Simulation summary

Task: estimate the PBEsol result for Y3AuAg2 (space group P-3m1).
Answer: unit cell volume (6 atoms) 136.5 Å³